We ran GGA-PBE on HfNbN2 (space group P3m1) and found that its unit cell volume is 56.40 Å³, its number of formula units Z is 1 and its volume per atom is 14.10 Å³.
When Pt2Ga3Al (space group Pn-3m) is calculated with r²SCAN+rVV10, the unit cell volume is 206.0 Å³ and the number of atoms in the cell is 12.
We ran r²SCAN on Hf₂P₂O₁₂S (space group Cc) and found that its unit cell volume (Z = 4) is 1030 Å³.
We ran r²SCAN+U+rVV10 on NiV₂O₆ (nickel metavanadate) (space group C2/c) and found that its unit cell volume is 464.0 Å³ and its number of atoms in the cell is 36.
We ran r²SCAN on WTaSi₂C₄ (space group P3m1) and found that its unit cell volume (8 atoms) is 94.80 Å³.
We ran optB86b-vdW on PdTa₂Se₆ (palladium tantalum selenide) (space group C2/m) and found that its unit cell volume is 399.1 Å³ and its number of formula units Z is 2.
We ran HSE06+D3 on SiTe (space group Cmc21) and found that its unit cell volume is 211.6 Å³, its number of atoms in the cell is 8 and its volume per atom is 26.45 Å³.
We ran PBE0 on GaBiS₃ (gallium bismuth sulfide) (space group P2₁/m) and found that its unit cell volume is 243.6 Å³, its number of formula units Z is 2 and its volume per atom is 24.36 Å³.